First-principles data

- Rb2Zn5Sb4 (Cmcm), 121Sb Mössbauer spectrum: r2SCAN+rVV10 mean isomer shift δ with respect to InSb 0.88 mm/s
- Bi2Sb3 (Cm), 121Sb Mössbauer spectrum: r2SCAN+rVV10 mean isomer shift δ with respect to InSb -2.24 mm/s